Task: estimate the PBEsol result for S substituting for O in Sr2ZrAlO6 (I4/mmm) (1 in 18).
Answer: ΔE_sub 3.57 eV

Q: What does SevenNet-l3i5 (machine-learned potential) give for Ir substituting for Pb in PbSe2 (I4/mcm) (1 in 8)?
A: The ΔE_sub is 1.42 eV.

Task: estimate the rev-vdW-DF2 result for substitutional arsenic on the silicon site in Ni₂HfSi₂ (I4/mmm) (substitution level 1/18) (remark: doubtful: it includes the strain energy of another functional's geometry).
Answer: ΔE_sub 0.76 eV

Task: estimate the r2SCAN result for substitutional cesium on the rubidium site in KRb₄F₅ (I4/m) (substitution level 1/12).
Answer: ΔE_sub 0.12 eV

Q: What does AM05 give for substitutional lead on the indium site in AlInSb₂ (R3m) (-1% (0001) biaxial strain ({111} of the parent cubic lattice), 1 out of 7 replaced) (remark: doubtful: it includes the strain energy of another functional's geometry)?
A: The ΔE_sub is 0.81 eV.

Q: What does HSE06 give for substitutional phosphorus on the nitrogen site in chalcopyrite SnZnN₂ (I4̄2d) (substitution level 1/16) (remark: doubtful: it includes the strain energy of another functional's geometry)?
A: The ΔE_sub is 0.79 eV.

Task: estimate the PBEsol result for substitutional platinum on the cobalt site in AuCo₄Zr (F4̄3m) (substitution level 1/16).
Answer: ΔE_sub -0.59 eV

Q: What does r2SCAN give for substitutional tin on the indium site in AlIn₃Zn₂O₈ (R3̄m) (substitution level 1/6)?
A: The ΔE_sub is 1.23 eV.